DFT results

At the r2SCAN shifted to the HSE06 gap with spin–orbit coupling level, eulytite (Bi₄Si₃O₁₂) shows an optical absorption edge at 10 μm⁻¹ (direct transitions only) of 4.97 eV, a direct absorption coefficient at 589 nm of 0.00 per μm and an ideal solar conversion efficiency of a 0.5 micron thick PV cell without phonon-assisted absorption of 0.0 %.
At the r2SCAN with HSE06 band edges level, a native lutetium interstitial in WLu₂O₆ [P2/c, No. 13] shows a number of singly occupied orbitals in the +3 charge state of 0.00 and a number of singly occupied orbitals in the +2 charge state of 1.
At the HSE06 with spin–orbit coupling level, p-type conduction in SrS₂ [I4/mcm, No. 140] shows a maximum power factor per unit relaxation time (PF/τ) at 300 K of 4.5 ×10¹⁰ W/(m K² s), a maximum power factor per unit relaxation time (PF/τ) at 600 K of 13 ×10¹⁰ W/(m K² s) and a maximum power factor per unit relaxation time (PF/τ) at 900 K of 25 ×10¹⁰ W/(m K² s).
At the r2SCAN level, Ti₂ScN₃ [I4/mmm, No. 139] shows a crystal density of 5.03 g/cc, an E_hull (compound itself excluded from the hull) of 26 meV atom⁻¹, a cohesive energy of 6.63 eV/atom and a density of states at the Fermi energy of 0.35 per eV per atom.
According to r2SCAN, RuIr3Cu2B3 [Amm2] has a ħω_p of 4.92 eV, an rms electron group velocity at E_F of 5.02 ×10⁵ m/s, a ρλ of 11.4 ×10⁻¹⁶ Ω m², a minimum unscreened plasma frequency of 2.33 eV, a largest intraband plasma frequency of 5.80 eV and a resistivity scaling figure of merit ρλ for the best axis of 8.17 ×10⁻¹⁶ Ω m².
At the r2SCAN+rVV10 with HSE06 band edges level, the TbAsO₄ (100) (I4₁/amd)/CaPtO₃ (010) (Cmcm) interface (remark: 4f levels left out) shows a valence band lineup (TbAsO₄ measured from CaPtO₃) of -4.53 eV and a conduction band lineup (TbAsO₄ measured from CaPtO₃) of -1.64 eV.
According to PBEsol, ZnCd₂Se₃(1 1 0) [Cmc2₁, No. 36] (12.3-Å-thick slab) has a surface electron affinity of 4.34 eV.
According to r2SCAN+rVV10, PdSbTe4 [P2/m] has a 11 component of the elastic stiffness tensor in Voigt notation of 49.7 GPa, a 12 component of the elastic stiffness tensor in Voigt notation of 36.4 GPa, a 13 component of the elastic stiffness tensor in Voigt notation of 51.3 GPa, a 22 component of the elastic stiffness tensor in Voigt notation of 98.3 GPa, a 23 component of the elastic stiffness tensor in Voigt notation of 35.3 GPa and a 33 component of the elastic stiffness tensor in Voigt notation of 90.8 GPa.
At the r2SCAN level, Al₄TiSc₅ [P4/mmm, No. 123] (remark: metallic, and in good metals electrons carry most of the heat) shows a B/G of 1.77, a speed of longitudinal sound waves of 6.62 km/s, a transverse wave speed c_T of 3.75 km/s, an average elastic wave velocity v_m of 4.17 km/s, a Debye temperature of 461 K and a minimum lattice thermal conductivity of 1.1 W/mK.
According to r2SCAN+rVV10, NpCa₂KBr₈ [P2/m, No. 10] has an energy separation to the next valence band of the same spin of 0.10 eV.
At the HSE06 level, electron transport in AlNdO₃ perovskite [R3̄c, No. 167] shows a Seebeck coefficient S at T = 300 K and doping concentration 1e+18 cm⁻³ of -538 uV/K, a Seebeck coefficient S at T = 300 K and doping concentration 1e+19 cm⁻³ of -341 uV/K, a Seebeck coefficient S at T = 300 K and doping concentration 1e+20 cm⁻³ of -154 uV/K and a Seebeck coefficient S at T = 300 K and doping concentration 1e+21 cm⁻³ of -36 uV/K.
At the r2SCAN+rVV10 with HSE06 band edges level, Ni₃Sn₄ (100) (C2/m) on RbLuO₂ (101̄1) (R3̄m) (remark: this method failed a lab check: a barrier's change between two metals on one substrate) shows an E_c − E_F at the interface of 1.79 eV and an E_F − E_v at the interface of 3.38 eV.
At the r2SCAN level, Bi₂Pd₇La [I4/mmm, No. 139] shows a B_0 of 110 GPa.
According to r2SCAN with HSE06 band edges, hydrogen at an interstitial site in Y₄C₇ [P2₁/c, No. 14] (under the most favorable growth conditions for the defect) has a charge-state +1 formation energy (E_F at the VB maximum) of -0.53 eV, a charge-state 0 formation energy (E_F at the VB maximum) of 0.64 eV and a charge-state -1 formation energy (E_F at the VB maximum) of 2.26 eV.
At the SCAN level, PbSrH₂O₂ClBr [P3m1, No. 156] (superlattice, 1/1 stacking) shows a formation energy from the elements of -1.76 eV/atom.
At the r2SCAN+rVV10 level, RuLaGeO [P4/nmm, No. 129] shows a 11 component of the elastic stiffness tensor in Voigt notation of 164 GPa, a 12 component of the elastic stiffness tensor in Voigt notation of 86.5 GPa, a 13 component of the elastic stiffness tensor in Voigt notation of 73.5 GPa, a 33 component of the elastic stiffness tensor in Voigt notation of 102 GPa, a 44 component of the elastic stiffness tensor in Voigt notation of 40.2 GPa and a 66 component of the elastic stiffness tensor in Voigt notation of 82.7 GPa.
According to r2SCAN, Sr7H12Cl2 [P-6] has a dν/dP of the highest-wavenumber mode of 23.3 cm-1/GPa, a mode Grüneisen parameter γ(ω_max) of 0.87, a smallest Gruneisen parameter of phonon modes at 50 cm-1 and above of 0.7 and a bulk modulus (K) of 41 GPa.
According to r2SCAN+rVV10, C6H14ClNO [P21] has a formation energy from the elements of -0.31 eV/atom.
At the r2SCAN and r2SCAN+rVV10 level, C₁₂H₆N₂O₄Pb [Pmn2₁, No. 31] shows a refractive index n_a (E ∥ a) of 2.256, a refractive index for polarisation parallel to the b-axis of 1.647 and a refractive index for light polarized along the c axis of 1.823.
According to HSE06, a tantalum dopant on a silicon site in a-N₅₇.₁₄Si₄₂.₈₆ (remark: this method missed its lab check in oxides; a learned potential made the glass; only 3 of 6 sites gave a value) has a standard deviation of the vertical 0 → -1 trap level above the valence band edge, taken over sites of 0.42 eV.
At the r2SCAN level, the 119Sn Mössbauer spectrum of Hf2NbSn [P4/mmm] shows a chemical isomer shift of tin relative to SnO₂ or CaSnO₃ of 1.45 mm/s, a Mössbauer quadrupole splitting of tin of -0.01 mm/s, an electric field gradient V_zz at Sn of 0.136 ×10²¹ V/m² and a quadrupole asymmetry parameter for tin of 0.00.
According to HSE06, Ga₄ZnAs₄S [R3m, No. 160] has a formation energy from the elements of -0.53 eV/atom.
At the r2SCAN level, AlRhF6 [R-3] shows a root-mean-square displacement of Al along one axis at 0 K of 0.043 angstrom, a root-mean-square displacement of Rh along one axis at 0 K of 0.031 angstrom and a root-mean-square displacement of F along one axis at 0 K of 0.057 angstrom.
According to r2SCAN, CaZn2IrO6 [C2/c] has an energy above the convex hull of 56 meV atom⁻¹, a cohesive energy of 4.51 eV/atom, a crystal density of 6.23 g/cc and a formation energy with SOC of -1.595 eV/atom.
According to r2SCAN+rVV10, La₄SiSbS₂ [P2/m, No. 10] has a cell volume per atom of 29.1 A^3/atom.
At the WC level, Ni₂Nb [I4/mmm, No. 139] shows an average DOS within approximately ±0.2 eV of the Fermi level of 0.589 states/eV per atom and a Fermi-surface average of v_F of 3.424 10⁵ m/s.
According to revTPSS, AlIn2GaN4 [I-4] has a theoretical E_gap of 0.86 eV.
At the r2SCAN level, Ti₄N₅ [I4/m, No. 87] shows a B_0 of 237 GPa.
At the r2SCAN level, GeNb₂O₆ [Cc, No. 9] (600 K) shows a phonon thermal conductivity of 2.6 W/mK, a κ_L (isotopically pure) of 2.6 W/mK, a lattice thermal conductivity including grain-boundary scattering (100 nm grains) of 2.2 W/mK, a lattice contribution to the thermal diffusivity of 0.85 mm²/s, a C_V/V of 3.01 MJ/(m³ K) and an anharmonic phonon linewidth as a percentage of phonon frequency (weighted by heat capacity) of 5.8.
At the PET-MAD-S 1.6 (machine-learned potential) level, MoTeSeF [P2/m] (1 + 1 superlattice) (remark: doubtful: the cells may differ in a second way, such as a distortion that only some of them made, so their differences needn't come from the stated change) shows a cell volume per atom of 18.2 A^3/atom.
At the r2SCAN level, KSn2 [P63/mmc] shows a maximum ρλ over the transport axes of 19.0 ×10⁻¹⁶ Ω m².
At the r2SCAN shifted to the HSE06 gap level, AgLaPF [P4/nmm, No. 129] shows a real part of the refractive index at 589 nm with the electric field perpendicular to c of 4.03 and a c-axis refractive index at 589 nm of 3.81.